{"compound": "Sr2YbNbO6", "space_group": "P21/c", "method": "revPBE", "spin moment of Yb [μB]": 0.83}